Simulation summary

When SrPtGa2Si (space group Imm2, #44) is calculated with r2SCAN, the wavelength (dip in reflectance) is 620 nm and the reflectance (dip in reflectance) is 48 %.
When MnCr6Ga6 (space group Immm, #71) is calculated with LDA, the density of states within about 0.4 eV of the Fermi level is 0.806 states/eV per atom, the spin polarisation near the Fermi level is 10.17 % and the largest spin moment on one atom is 3.201 μB.
When CdZnTe2 (space group I-42d, #122) is calculated with r2SCAN, the formation energy is -0.56 eV per atom.
When LiPaAsO (space group P4/nmm, #129) is calculated with r2SCAN, the interband ε2 (0.5 eV) is 29, the interband ε2 (0.75 eV) is 12, the interband ε2 (1 eV) is 6.2, the interband ε2 (1.25 eV) is 5.7, the interband ε2 (1.5 eV) is 5.8 and the interband ε2 (2 eV) is 4.9.
We ran r2SCAN on Ca2PdNbO6 (space group P21/m, #11) and found that its hole mass (at 20° from [10−1]) is 0.82 m_e, its hole mass (at 22° from [101]) is 6.6 m_e and its hole mass (along b) is 7.1 m_e.
We ran r2SCAN on Nb2WMo8 (space group C2/m, #12) and found that its theoretical band gap is 0.00 eV.
We ran r2SCAN on the Ag5SiO4 (110) surface (space group Pnnm, #58) (terminated by 2 O (out of Ag2O2), with 2 Ag (out of Ag2O2) and Si beneath) and found that its filled surface states above valence top is 0.32 eV and its tensile surface stress averaged over directions is 0.7 N/m.
When YAgSeS (space group P21, #4) is calculated with r2SCAN shifted to the HSE06 gap, the theoretical onset above band gap is 0.58 eV, the onset of direct absorption at 10 per μm is 3.11 eV, the direct absorption at 589 nm is 0.058 per μm and the efficiency of an ideal solar cell 0.5 μm thick by direct absorption is 9.5 %.
We ran r2SCAN on AcPaO4 (space group R-3m, #166) and found that its shear modulus is 70 GPa and its Young's modulus is 186 GPa.
When TiFeIr2 (space group P4/mmm, #123) is calculated with r2SCAN, the unscreened plasma energy of free electrons is 4.12 eV, the least unscreened plasma energy over polarisations is 3.57 eV, the lowest plasmon is 12.16 eV, the sunlight absorbed by an opaque piece is 40 %, the daylight through a 10 nm film is 12 % and the width of hyperbolic range is 0.00 eV.
We ran r2SCAN+U on K2Co3(P2O7)2·2H2O (space group P21/c) and found that its theoretical band gap is 3.65 eV.
When La6MgCo2 (space group C2/m, #12) is calculated with r2SCAN, the electrons per atom (filled shells, La 5d) is 2.5, the band centre from the Fermi level (filled shells, La 5d) is -1.38 eV, the electrons per atom (filled shells, La 4f) is 0.2, the band centre from the Fermi level (filled shells, La 4f) is -1.20 eV, the electrons per atom (filled shells, Co 3d) is 7.9 and the band centre from the Fermi level (filled shells, Co 3d) is -1.71 eV.
We ran r2SCAN on MgVO(AsO4) (space group P212121, #19) and found that its elastic constant (C11) is 88.8 GPa, its elastic constant (C12) is 39.1 GPa, its elastic constant (C13) is 36.8 GPa, its elastic constant (C22) is 84.1 GPa, its elastic constant (C23) is 64.0 GPa and its elastic constant (C33) is 144 GPa.
We ran r2SCAN with spin–orbit coupling on Sr6Si2NBr (space group Fm-3m, #225) and found that its valence split off energy is 0.045 eV, its valence spin splitting is 0.00 meV, its valence spin splitting coefficient α is 0.00 eV Å, its conduction spin splitting is 0.00 meV and its conduction spin splitting coefficient α is 0.00 eV Å.
When Ca3Zn2Sn4 (space group C2/m, #12) is calculated with r2SCAN, the colour CIELAB (L*) is 79, the colour CIELAB (a*) is 0.00, the colour CIELAB (b*) is -3 and the colour CIELAB (C*) is 3.
We ran r2SCAN on LaVSi (space group P4/nmm, #129) and found that its largest spin moment within a sphere is 0.10 μB.